Calculated properties

Co1 Cu3 La2 (No. 25) by r2SCAN+SOC -> orbital moments (spins along b, Co) 0.069 μB, orbital moments (spins along c, Co) 0.073 μB
Co3 Cr1 Ir12 (No. 123) by r2SCAN+SOC -> orbital moments (spins along c, Cr) 0.060 μB, orbital moments (spins along a, Cr) 0.050 μB
Ni4 Rh1 (No. 87) by r2SCAN+SOC -> orbital moments (spins along c, Ni) 0.053 μB, orbital moments (spins along a, Ni) 0.053 μB
Ni3 Rh1 S6 (No. 146) by r2SCAN+SOC -> orbital moments (spins along c, Rh) 0.000 μB, orbital moments (spins along a, Rh) 0.004 μB